First-principles data

Zn₂Mn₃O₈ [C2/m, no. 12]; r2SCAN+U; total magnetic moment per atom: 0.69 Bohr magnetons per atom
alpha-FeSO₄ [Cmcm, no. 63]; r2SCAN+U; rms atomic displacement of iron per Cartesian direction at 0 K: 0.044 Å; rms atomic displacement of sulfur per Cartesian direction at 0 K: 0.040 Å; rms atomic displacement of oxygen per Cartesian direction at 0 K: 0.059 Å
Sc₃CoB₇ [Cmcm, no. 63]; r2SCAN meta-GGA; lightness (L*): 71; colour parameter a*: 2; b*: -2; CIELAB chroma C*: 3
SrBi₄S₇ [Cm, no. 8]; HSE06 hybrid DFT; high-frequency dielectric constant ε∞: 9.47; n: 3.08; n_max − n_min: 0.409; optical reflectivity at photon energies below Eg: 0.260; electronic polarizability: 55.8 Å³ per formula unit
Na4PbGe2Te6 [C2]; r2SCAN+rVV10 shifted to the HSE06 gap; calculated offset of the absorption onset above the band gap: 0.33 eV; energy at which direct absorption first reaches 10 per micrometre: 2.26 eV; linear absorption coefficient (direct transitions, 589 nm): 3.6 per μm; ideal solar cell efficiency for a 0.5 μm thick absorber with direct absorption only: 20.4 %
β′-As₂Te₃ [P2₁/m, no. 11]; r2SCAN and r2SCAN+rVV10 (remark: has imaginary modes); high-frequency dielectric constant ε∞: 42.4; n: 6.51; n_max − n_min: 2.012; optical reflectivity at photon energies below Eg: 0.538; electronic polarizability: 31.8 Å³ per formula unit; highest polar longitudinal optical phonon frequency: 192 cm^-1 [experimental value: As2Te3 (phase not stated): refractive index = 3.8 (film, wavelength 1-8 um)]
rock-salt TiN [Fm-3m], +2.4% biaxial strain in the (111) plane, other dimensions held; DFT-LDA; in-plane ρ0 × λ (⊥ c): 6.168 10⁻¹⁶ Ω m²; ρ0 × λ (∥ c): 5.878 10⁻¹⁶ Ω m²; elastic strain energy: 23.31 meV atom⁻¹; mean biaxial stress (tension positive): 16.48 GPa
VMnIr₂ [Pmm2, no. 25]; r2SCAN meta-GGA; avg. Bader vol. (V): 9.0 Å^3; avg. Bader vol. (Mn): 9.6 Å^3; avg. Bader vol. (Ir): 17.9 Å^3
Y₂Fe₃Al₉ [Cmcm, no. 63]; r2SCAN meta-GGA; avg. Bader vol. (Y): 15.5 Å^3; avg. Bader vol. (Fe): 24.4 Å^3; avg. Bader vol. (Al): 13.7 Å^3
TaSb₃S₈ [R3̄m, no. 166]; r2SCAN+rVV10; layer thickness d (between outermost atomic centres): 3.09 Å; layer strain upon isolation from the bulk: 0.0 %; bulk interlayer spacing: 5.93 Å; shortest distance between atoms in adjacent layers: 3.58 Å
zincblende InP [F4̄3m, no. 216], C_P–P_In complex; HSE06 hybrid DFT; E(+/0) - E_VBM: 1.29 eV; E_CBM - E(+/0): 0.06 eV; E(0/-) - E_VBM: 1.31 eV; E_CBM - E(0/-): 0.04 eV
Li4MoO5 [P-1], Br substituting for O (site 2 of 5), 1 in 20; HSE06 hybrid DFT; substitutional energy: 3.06 eV
Ag5SbSe5 [C2/m]; r2SCAN meta-GGA; lightness (L*): 67; colour parameter a*: 1; b*: -1; CIELAB chroma C*: 1
Y₃NiPd [C2/m, no. 12]; r2SCAN meta-GGA; ε2^inter(0.5 eV): 80; ε2^inter(0.75 eV): 50; ε2^inter(1 eV): 35; ε2^inter(1.25 eV): 29; ε2^inter(1.5 eV): 22; ε2^inter(2 eV): 17
Pm-3m TmIn3(100) on Fm-3m GeTe(100); r2SCAN+rVV10 with HSE06 band edges (remark: this method failed a lab check: a barrier's change between two metals on one substrate; 4f levels left out); Schottky barrier height for electrons: 0.178 eV; Schottky barrier height for holes: 0.104 eV
BaTiN₂ [P4/nmm, no. 129]; r2SCAN meta-GGA (remark: without LO-TO splitting); top zone-centre optical mode: 798 cm^-1